HfO2 (space group Pca21), Ta on Hf's site next to Y on Hf's site / r2SCAN (remark: some electrons of Ta_Hf–Y_Hf(-5) may be the host's own; Ta_Hf–Y_Hf(-5) may not be converged; some electrons of Ta_Hf–Y_Hf(-6) may be the host's own; Ta_Hf–Y_Hf(-6) may not be converged) / transition level above valence band (-5/-6): 4.84 eV